Computed values

melt-quenched amorphous Zr$_{18.4}$Ta$_{12.8}$O$_{68.8}$; r2SCAN+rVV10 (remark: a learned potential made the glass); density (d): 6.640 g/cm³; Young's modulus: 124.235 GPa; average cation coordination number: 6.313; mean bond length ⟨d⟩: 2.080 Å; per-atom formation energy: -3.386 eV atom⁻¹
As$_{2}$In$_{2}$K$_{2}$O (C2/m); HSE06; cell volume per atom: 26.3 A^3/atom
BaF$_{6}$Ni (R$\bar{3}$m); r2SCAN+U shifted to the HSE06 gap; direct-transition absorption onset at α = 1 × 10⁴ cm⁻¹: 4.58 eV; calculated absorption threshold measured from the band-gap energy: 0.26 eV; direct-transition absorption onset at α = 10 × 10⁴ cm⁻¹: 4.68 eV; α$_{dir}$(589 nm): 0.00 per μm; ideal solar cell efficiency η (thickness L = 0.5 μm, direct absorption): 0.0 %
Be_Ga substitutional defect at the interface between NiAl(001) and GaAs(001), 1.56×10¹⁴ per cm²; HSE06 (remark: a lone dopant may differ; an idealized interface; the same calculation in r2SCAN failed its lab check on Si and Ge); electron SBH: 1.14 eV; hole barrier height: 0.21 eV
Ni2VTe3 (P21/m); r2SCAN+rVV10; per-atom electron population of the occupied Te(5p) states: 4.3; mean energy of the filled tellurium 5p states measured from the Fermi level: -3.43 eV
MgIn2S4 (Fd-3m); r2SCAN; average linear thermal expansivity at T = 300 K: 8.6 10⁻⁶/K; average linear CTE (300–1000 K): 9.4 10⁻⁶/K; full-QHA average linear expansion coefficient α at 300 K: 8.9 10⁻⁶/K; mean Gruneisen coefficient γ(300 K): 1.10; rate of pressure rise with temperature at constant volume at 300 K: 1.8 MPa/K; volumetric expansion from zero-point vibrations relative to the static lattice: 0.52 % of volume
LiW6CCl18 (P1); r2SCAN+U shifted to the HSE06 gap; refractive index (589 nm, 51° from c): 2.31; index of refraction at 30° to the a-axis for a wavelength of 589 nm: 2.33; refractive index (589 nm, 45° from c): 2.43
Au$_{7}$Mg$_{2}$Pd$_{2}$ (Immm); r2SCAN; plasma frequency ω$_{p}$: 5.12 eV; root-mean-square Fermi velocity: 8.48 ×10⁵ m/s; electrical resistivity times electron MFP: 16.9 ×10⁻¹⁶ Ω m²; minimum plasma energy ħω_p: 4.53 eV; ω$_{p}$,max: 5.81 eV; ρ$_{0λ}$ along the best axis: 13.1 ×10⁻¹⁶ Ω m²
shortite C$_{3}$Ca$_{2}$Na$_{2}$O$_{9}$, n-type carriers; r2SCAN + SOC; S at carrier concentration 1e+18 cm⁻³ and T = 600 K: -546 uV/K; S at carrier concentration 1e+19 cm⁻³ and T = 600 K: -349 uV/K; S at carrier concentration 1e+20 cm⁻³ and T = 600 K: -165 uV/K; S at carrier concentration 1e+21 cm⁻³ and T = 600 K: -43 uV/K
CaGeBr4 (C2/m); vdW-DF2; lowest optical-branch frequency at the BZ center (negative for an imaginary mode): -45.30 cm⁻¹
melt-quenched amorphous SiB$_{0.484}$C$_{0.129}$ (2.505 g/cm3); r2SCAN+rVV10 (remark: a learned potential made the glass); specific heat capacity in the harmonic approximation at 500 K: 0.999 J/(g K); specific heat capacity in the harmonic approximation at 600 K: 1.04 J/(g K)
Cu2NiO4 (Fdd2); r2SCAN+U; per-atom electron population of the occupied Cu(3d) states: 9.1; copper 3d band centre (filled states only, valence band top at zero): -4.20 eV; per-atom electron population of the occupied Ni(3d) states: 8.1; nickel 3d band centre (filled states only, valence band top at zero): -2.96 eV; per-atom electron population of the occupied O(2p) states: 5.0; oxygen 2p band centre (filled states only, valence band top at zero): -3.14 eV
PbO on phosphorene; r2SCAN+rVV10; interlayer binding energy: 14.8 meV/Å^2; interfacial distance: 3.58 Å; dipole-induced potential step at the interface: -0.305 eV
ZrSi (F-43m); HSE06; calculated min. direct gap: 0.436 eV
C$_{6}$H$_{8}$AgIN$_{2}$ (P$\bar{1}$); r2SCAN+rVV10; hole effective mass along a: 0.53 m_e
ordered In$_{0.2}$Ga$_{0.6}$Al$_{0.2}$Sb (Cm), +1.5% uniaxial strain along [1-100]; r2SCAN; longest In–X distance (X = first-shell neighbor): 2.826 Å; mean transverse normal strain: -0.333 %